Calculated properties

Task: estimate the r2SCAN result for ScRhGa3 in Pm-3m, cubic.
Answer: unscreened plasma energy of free electrons 2.99 eV, lowest plasmon 15.23 eV, sunlight absorbed by an opaque piece 46 %, daylight through a 10 nm film 24 % and mean interband ε2 from 800 to 2500 nm 35

Q: What does r2SCAN give for YMg2Sn in P4/mmm, tetragonal?
A: The unscreened plasma energy of free electrons is 4.78 eV, the least unscreened plasma energy over polarisations is 4.49 eV, the lowest plasmon is 13.01 eV, the sunlight absorbed by an opaque piece is 44 %, the daylight through a 10 nm film is 20 % and the width of hyperbolic range is 0.00 eV.

Task: estimate the r2SCAN result for Zintl phase NaTl.
Answer: unscreened plasma energy of free electrons 3.66 eV, lowest plasmon 9.62 eV, plasmonic quality −ε1/ε2 at 633 nm 0.78, sunlight absorbed by an opaque piece 35 %, daylight through a 10 nm film 21 % and mean interband ε2 from 800 to 2500 nm 30

Q: What does r2SCAN give for CrMnIr2 in P4/mmm, tetragonal?
A: The unscreened plasma energy of free electrons is 5.52 eV, the least unscreened plasma energy over polarisations is 4.93 eV, the sunlight absorbed by an opaque piece is 37 %, the daylight through a 10 nm film is 10 %, the width of hyperbolic range is 0.00 eV and the mean interband ε2 from 800 to 2500 nm is 35.

Task: estimate the r2SCAN result for Zr3AgGa3 in C2/m, monoclinic.
Answer: unscreened plasma energy of free electrons 2.53 eV, least unscreened plasma energy over polarisations 2.23 eV, lowest plasmon 15.24 eV, plasmonic quality −ε1/ε2 at 633 nm 0.03, sunlight absorbed by an opaque piece 47 % and daylight through a 10 nm film 32 %

Task: estimate the r2SCAN result for Sc3TaN4 in Cmmm, orthorhombic.
Answer: unscreened plasma energy of free electrons 5.71 eV, least unscreened plasma energy over polarisations 5.29 eV, lowest plasmon 2.38 eV, width of clear window above plasmon 0.34 eV, plasmonic quality −ε1/ε2 at 633 nm 2.3 and sunlight absorbed by an opaque piece 36 %

Task: estimate the r2SCAN result for LaY2In in Immm.
Answer: unscreened plasma energy of free electrons 3.08 eV, least unscreened plasma energy over polarisations 2.67 eV, lowest plasmon 11.91 eV, plasmonic quality −ε1/ε2 at 633 nm 0.17, sunlight absorbed by an opaque piece 42 % and daylight through a 10 nm film 26 %

Task: estimate the r2SCAN result for Cu3Au3Al2 in Immm, orthorhombic.
Answer: unscreened plasma energy of free electrons 7.65 eV, least unscreened plasma energy over polarisations 6.99 eV, lowest plasmon 13.03 eV, plasmonic quality −ε1/ε2 at 633 nm 1.8, sunlight absorbed by an opaque piece 24 % and daylight through a 10 nm film 43 %

Q: What does r2SCAN give for InTaSe2 in P-6m2?
A: The unscreened plasma energy of free electrons is 3.61 eV, the least unscreened plasma energy over polarisations is 2.90 eV, the lowest plasmon is 18.75 eV, the sunlight absorbed by an opaque piece is 53 %, the daylight through a 10 nm film is 52 % and the width of hyperbolic range is 0.23 eV.

Task: estimate the r2SCAN result for YSc2Cu9 in R-3m, rhombohedral.
Answer: unscreened plasma energy of free electrons 4.47 eV, lowest plasmon 12.50 eV, plasmonic quality −ε1/ε2 at 633 nm 0.80, sunlight absorbed by an opaque piece 31 %, daylight through a 10 nm film 36 % and width of hyperbolic range 0.00 eV

Task: estimate the r2SCAN result for CaLaZn10 in Pmmm, orthorhombic.
Answer: unscreened plasma energy of free electrons 4.78 eV, least unscreened plasma energy over polarisations 3.82 eV, lowest plasmon 11.49 eV, plasmonic quality −ε1/ε2 at 633 nm 0.16, sunlight absorbed by an opaque piece 35 % and daylight through a 10 nm film 16 %

Q: What does r2SCAN give for MgTiPtZn in F-43m?
A: The unscreened plasma energy of free electrons is 2.66 eV, the lowest plasmon is 13.54 eV, the plasmonic quality −ε1/ε2 at 633 nm is 0.23, the sunlight absorbed by an opaque piece is 43 %, the daylight through a 10 nm film is 28 % and the mean interband ε2 from 800 to 2500 nm is 37.

Task: estimate the r2SCAN result for CaCuAu4 in C2/m, monoclinic.
Answer: unscreened plasma energy of free electrons 4.43 eV, least unscreened plasma energy over polarisations 3.83 eV, plasmonic quality −ε1/ε2 at 633 nm 0.64, sunlight absorbed by an opaque piece 35 %, daylight through a 10 nm film 35 % and width of hyperbolic range 0.00 eV

Q: What does r2SCAN give for La2NiC4 in Ibam, orthorhombic?
A: The unscreened plasma energy of free electrons is 2.58 eV, the least unscreened plasma energy over polarisations is 2.04 eV, the lowest plasmon is 13.50 eV, the sunlight absorbed by an opaque piece is 56 %, the daylight through a 10 nm film is 37 % and the width of hyperbolic range is 0.00 eV.

Q: What does r2SCAN give for Y3Rh3Ga8 in Immm, orthorhombic?
A: The unscreened plasma energy of free electrons is 3.11 eV, the least unscreened plasma energy over polarisations is 2.30 eV, the lowest plasmon is 14.26 eV, the sunlight absorbed by an opaque piece is 44 %, the daylight through a 10 nm film is 24 % and the width of hyperbolic range is 0.00 eV.

Q: What does r2SCAN give for Nb5Pt4Au in P4/mmm, tetragonal?
A: The unscreened plasma energy of free electrons is 5.96 eV, the least unscreened plasma energy over polarisations is 4.62 eV, the lowest plasmon is 13.37 eV, the plasmonic quality −ε1/ε2 at 633 nm is 0.31, the sunlight absorbed by an opaque piece is 35 % and the daylight through a 10 nm film is 18 %.